Calculated properties

CdIn₃GeN₅ (C222₁), carriers: electrons by DFT-HSE06 -> electron mass in HSE06, in the lightest direction 0.10 mₑ, electron mass in HSE06, in the heaviest direction 0.11 mₑ, assured density-of-states mass of the electrons in HSE06 0.10 mₑ, complexity factor of the electrons in HSE06 0.9, assured complexity factor of the electrons in HSE06 0.9, least vertical distance from the electrons' band to the next, near its edge, in HSE06 2.49 eV